First-principles data

| Compound | Symmetry | Method | Result |
|---|---|---|---|
| ScRu2In | Fm-3m | DFT (PBEsol) | logarithmic average phonon frequency ω_log 12.6 meV; clean-limit London penetration depth 53 nm; ξ_0 (clean limit) 55 nm; relative width of the superconducting gap distribution on the Fermi surface 37 %; λ × mean-squared phonon energy 178 meV² |
| HfSiS | P4/nmm, tetragonal | DFT (PBEsol) | logarithmic average phonon frequency ω_log 26.3 meV; λ × mean-squared phonon energy 151 meV² |
| RhLaP | P6₃/mmc, hexagonal | DFT (PBEsol) | logarithmic average phonon frequency ω_log 10.5 meV; clean-limit London penetration depth 70 nm; ξ_0 (clean limit) 13 nm; relative width of the superconducting gap distribution on the Fermi surface 28 %; λ × mean-squared phonon energy 287 meV² |
| TiHfSi | I4/mmm, tetragonal | DFT (PBEsol) | logarithmic average phonon frequency ω_log 21.5 meV; clean-limit London penetration depth 59 nm; ξ_0 (clean limit) 199 nm; relative width of the superconducting gap distribution on the Fermi surface 48 %; λ × mean-squared phonon energy 343 meV² |